When AsAuNaRb [#11] is calculated with r²SCAN+rVV10, the zz component of the Rb electric-field-gradient tensor in its principal axis system is -3.75 ×10²¹ V/m², the ηQ(Rb) is 0.85, the size of the Rb NMR quadrupolar coupling CQ is 12.1 MHz, the highest zero-field quadrupole resonance frequency of the Rb nuclei is 6.74 MHz, the zz component of the Na electric-field-gradient tensor in its principal axis system is 0.56 ×10²¹ V/m² and the ηQ(Na) is 0.35. When FeIrO₆Zn [#163] is calculated with r2SCAN, the total magnetic moment per atom is 0.00 μB/atom. We ran HSE06+D3(BJ) on zirconium monotelluride (ZrTe) [#129] (-1.2% equibiaxial strain in (001)) and found that its total energy per atom referenced to zero strain is 5.165 meV/atom and its half-trace of the in-plane stress tensor (compression negative) is -2.952 GPa. We ran r2SCAN on CoPdSn₄ [#166] and found that its width of the hyperbolic region is 0.00 eV and its interband ε2 averaged over 800–2500 nm is 24. We ran MS-B86bl on CaI₄K₂ [#139] and found that its CBM effective mass is 0.51 m0. We ran r²SCAN+U on Al₃Li₃MnO₇ [#160] and found that its volume is 8.6 A^3/atom. We ran r²SCAN+rVV10 on Se₈VW₃ [#187] (T/K = 600) and found that its 50% quantile of the κL-weighted phonon frequency distribution for a 100 nm grain size is 78 cm^-1 and its 90% quantile of the κL-weighted phonon frequency distribution for a 100 nm grain size is 122 cm^-1. When B₄CrMn [#71] is calculated with r2SCAN, the density of states at the Fermi level is 0.27 per eV per atom.